{"compound": "tellurite (tellurium dioxide)", "system": "electrons in the conduction band", "method": "HSE06 + SOC", "(S²σ/τ)_max at T = 300 K [×10¹⁰ W/(m K² s)]": 7.0, "(S²σ/τ)_max at T = 600 K [×10¹⁰ W/(m K² s)]": 19, "(S²σ/τ)_max at T = 900 K [×10¹⁰ W/(m K² s)]": 33}
{"compound": "ordered AuTe₀.₅S₀.₅", "space_group": "Cm, #8", "system": "electrons in the conduction band", "method": "HSE06 + SOC", "(S²σ/τ)_max at T = 300 K [×10¹⁰ W/(m K² s)]": 5.9, "(S²σ/τ)_max at T = 600 K [×10¹⁰ W/(m K² s)]": 18, "(S²σ/τ)_max at T = 900 K [×10¹⁰ W/(m K² s)]": 32}
{"compound": "ordered Bi₂Se₂.₅S₀.₅", "space_group": "C2/m, #12", "system": "electrons in the conduction band", "method": "HSE06 + SOC", "max. power factor/τ (Seebeck magnitude ≥ 100 μV/K, T = 300 K) [×10¹⁰ W/(m K² s)]": 3.5}
{"compound": "ZnH2C4O4", "space_group": "C2/c", "system": "holes", "method": "r²SCAN + SOC", "remark": "The holes are so heavy that they may hop rather than move in bands, which the calculation assumes", "(S²σ/τ)_max at T = 300 K [×10¹⁰ W/(m K² s)]": 9.1, "(S²σ/τ)_max at T = 600 K [×10¹⁰ W/(m K² s)]": 11, "(S²σ/τ)_max at T = 900 K [×10¹⁰ W/(m K² s)]": 11}
{"compound": "PdSe₂Tl₂", "space_group": "Pbam, #55", "system": "electrons in the conduction band", "method": "r²SCAN + SOC", "remark": "The undoped crystal's own electrons and holes change the coefficient by 10 μV/K or more up to 10²⁰ per cm³ at 300 K, up to 10²¹ at 600 K and up to 10²¹ at 900 K, and the second set's often at heavier doping and lower temperature too. Those values hang on the overlap, and on giving electrons and holes the same relaxation time. r2SCAN can close a real gap. HSE06 gives these bands a gap of 0.11 eV", "(S²σ/τ)_max at T = 300 K [×10¹⁰ W/(m K² s)]": 24, "(S²σ/τ)_max at T = 600 K [×10¹⁰ W/(m K² s)]": 50, "(S²σ/τ)_max at T = 900 K [×10¹⁰ W/(m K² s)]": 58}
{"compound": "Y3TaO7", "space_group": "P-1", "system": "holes", "method": "r²SCAN + SOC", "(S²σ/τ)_max at T = 300 K [×10¹⁰ W/(m K² s)]": 9.4, "(S²σ/τ)_max at T = 600 K [×10¹⁰ W/(m K² s)]": 13, "(S²σ/τ)_max at T = 900 K [×10¹⁰ W/(m K² s)]": 15}
{"compound": "As₄BeCdGe₂", "space_group": "I4̄, #82", "system": "electrons in the conduction band", "method": "HSE06 + SOC", "max. power factor/τ (Seebeck magnitude ≥ 100 μV/K, T = 300 K) [×10¹⁰ W/(m K² s)]": 4.3, "max. power factor/τ (Seebeck magnitude ≥ 100 μV/K, T = 600 K) [×10¹⁰ W/(m K² s)]": 14, "max. power factor/τ (Seebeck magnitude ≥ 100 μV/K, T = 900 K) [×10¹⁰ W/(m K² s)]": 53}
{"compound": "InSSb", "space_group": "C2/m, #12", "system": "electrons in the conduction band", "method": "r²SCAN + SOC", "(S²σ/τ)_max at T = 300 K [×10¹⁰ W/(m K² s)]": 11, "(S²σ/τ)_max at T = 600 K [×10¹⁰ W/(m K² s)]": 33, "(S²σ/τ)_max at T = 900 K [×10¹⁰ W/(m K² s)]": 56}
{"compound": "4H-ZnSe", "space_group": "P63mc", "system": "electrons", "method": "HSE06 + SOC", "(S²σ/τ)_max at T = 300 K [×10¹⁰ W/(m K² s)]": 1.5, "(S²σ/τ)_max at T = 600 K [×10¹⁰ W/(m K² s)]": 4.1, "(S²σ/τ)_max at T = 900 K [×10¹⁰ W/(m K² s)]": 7.3}
{"compound": "ordered CdTe₀.₇₅Se₀.₂₅", "space_group": "P4̄3m, #215", "system": "p-type carriers", "method": "HSE06 + SOC", "(S²σ/τ)_max at T = 300 K [×10¹⁰ W/(m K² s)]": 5.8, "(S²σ/τ)_max at T = 600 K [×10¹⁰ W/(m K² s)]": 17, "(S²σ/τ)_max at T = 900 K [×10¹⁰ W/(m K² s)]": 32}
{"compound": "cadmium orthosilicate", "space_group": "Fddd, #70", "system": "p-type carriers", "method": "r²SCAN + SOC", "(S²σ/τ)_max at T = 300 K [×10¹⁰ W/(m K² s)]": 20, "(S²σ/τ)_max at T = 600 K [×10¹⁰ W/(m K² s)]": 33, "(S²σ/τ)_max at T = 900 K [×10¹⁰ W/(m K² s)]": 37}
{"compound": "Ba2ZnO3", "space_group": "C2/c", "system": "electrons", "method": "HSE06 + SOC", "(S²σ/τ)_max at T = 900 K [×10¹⁰ W/(m K² s)]": 24}
{"compound": "AgCdCuSiTe₄", "space_group": "I4̄, #82", "system": "p-type carriers", "method": "HSE06 + SOC", "max. power factor/τ (Seebeck magnitude ≥ 100 μV/K, T = 600 K) [×10¹⁰ W/(m K² s)]": 16, "max. power factor/τ (Seebeck magnitude ≥ 100 μV/K, T = 900 K) [×10¹⁰ W/(m K² s)]": 37}
{"compound": "Bi₂Se₅Sn₂", "space_group": "P3̄m1, #164", "system": "p-type carriers", "method": "r²SCAN + SOC", "remark": "The undoped crystal's own electrons and holes change the coefficient by 10 μV/K or more up to 10¹⁹ per cm³ at 300 K, up to 10²⁰ at 600 K and up to 10²⁰ at 900 K, and the second set's often at heavier doping and lower temperature too. Those values hang on the gap, and on giving electrons and holes the same relaxation time. r2SCAN usually makes a gap too narrow. HSE06 gives these bands a gap of 0.14 eV", "(S²σ/τ)_max at T = 300 K [×10¹⁰ W/(m K² s)]": 32, "(S²σ/τ)_max at T = 600 K [×10¹⁰ W/(m K² s)]": 57, "(S²σ/τ)_max at T = 900 K [×10¹⁰ W/(m K² s)]": 59}
{"compound": "AlLa₃MgS₇", "space_group": "P6₃, #173", "system": "electrons in the conduction band", "method": "HSE06 + SOC", "(S²σ/τ)_max at T = 300 K [×10¹⁰ W/(m K² s)]": 5.7, "(S²σ/τ)_max at T = 600 K [×10¹⁰ W/(m K² s)]": 10, "(S²σ/τ)_max at T = 900 K [×10¹⁰ W/(m K² s)]": 13}
{"compound": "B₄H₂₀K₂MgN₄", "space_group": "I4₁/a, #88", "system": "p-type carriers", "method": "r²SCAN + SOC", "remark": "The holes are so heavy that they may hop rather than move in bands, which the calculation assumes", "(S²σ/τ)_max at T = 300 K [×10¹⁰ W/(m K² s)]": 8.7, "(S²σ/τ)_max at T = 600 K [×10¹⁰ W/(m K² s)]": 9.3, "(S²σ/τ)_max at T = 900 K [×10¹⁰ W/(m K² s)]": 9.4}